Simulation summary

Sn4Rh (I4_1/acd, #142) by r2SCAN => cell volume per atom 23.2 Å³/atom
RuNb4 (I4/m, #87) by HSE06 => cell volume per atom 16.8 Å³/atom
ScPSe2S2 (P-1, #2) by r²SCAN+rVV10 => cell volume per atom 23.2 Å³/atom
PuAgKCl5 (C2/c, #15) by r²SCAN+rVV10 => cell volume per atom 29.6 Å³/atom